Simulation summary

We ran r2SCAN on tetragonal AgAu2Ga (P4/mmm) and found that its shortest Au–Ga bond length is 2.73 Å and its shortest Au–Ag bond length is 2.90 Å.

When Ni2SeS (I-42d) is calculated with r2SCAN, the shortest Ni–S bond length is 2.15 Å and the shortest Ni–Se bond length is 2.31 Å.

We ran r2SCAN+rVV10 on monoclinic Cl7In3Te (Cm) and found that its shortest In–Cl bond length is 2.54 Å and its shortest In–Te bond length is 2.80 Å.

When trigonal Si2Te3 (P-31m) is calculated with r2SCAN+rVV10, the nearest-neighbour spacing d(Si–Si) is 2.29 Å and the shortest Si–Te bond length is 2.51 Å.

We ran r2SCAN on CaNiCuGa (R3m) and found that its shortest Ni–Ga bond length is 2.40 Å, its shortest Cu–Ga bond length is 2.44 Å and its shortest Ca–Ni bond length is 2.78 Å.

We ran r2SCAN on cubic Fe4VY (F-43m) and found that its nearest-neighbour spacing d(Fe–Fe) is 2.49 Å, its shortest V–Fe bond length is 2.94 Å and its shortest Y–Fe bond length is 2.94 Å.

When RbAcTa2O7 (P4/mmm) is calculated with r2SCAN, the shortest Ta–O bond length is 1.78 Å, the shortest Ac–O bond length is 2.75 Å and the shortest Rb–O bond length is 3.15 Å.

When orthorhombic Ga2LaMg5 (Immm) is calculated with r2SCAN, the shortest Mg–Ga bond length is 2.71 Å and the shortest La–Ga bond length is 3.24 Å.

We ran r2SCAN+rVV10 on monoclinic Bi2NSbSr6 (P2_1/c) and found that its shortest Sr–N bond length is 2.63 Å, its shortest Sr–Sb bond length is 3.15 Å and its shortest Sr–Bi bond length is 3.36 Å.

We ran r2SCAN+U on TlBe2WF8 (R-3) and found that its shortest Be–F bond length is 1.48 Å, its shortest W–F bond length is 2.08 Å and its shortest Tl–F bond length is 2.91 Å.

We ran r2SCAN+rVV10 on orthorhombic AgBa3In (Cmcm) and found that its shortest Ba–In bond length is 3.50 Å and its shortest Ba–Ag bond length is 3.53 Å.

When orthorhombic AlGe (Imm2) is calculated with r2SCAN, the shortest Al–Ge bond length is 2.49 Å.

When orthorhombic B3Rh4Zn (Pmmm) is calculated with r2SCAN, the shortest Rh–B bond length is 2.09 Å and the shortest Rh–Zn bond length is 2.71 Å.

We ran r2SCAN on orthorhombic Au3La3Pd (Imm2) and found that its shortest Pd–Au bond length is 2.67 Å, its nearest-neighbour spacing d(Au–Au) is 2.93 Å, its shortest La–Pd bond length is 2.96 Å and its shortest La–Au bond length is 3.09 Å.

We ran r2SCAN+rVV10 on orthorhombic GeP (Cmc2_1) and found that its shortest Ge–P bond length is 2.33 Å.

When tetragonal Pt4Ru5 (I4/mmm) is calculated with r2SCAN, the nearest-neighbour spacing d(Ru–Ru) is 2.63 Å and the shortest Ru–Pt bond length is 2.66 Å.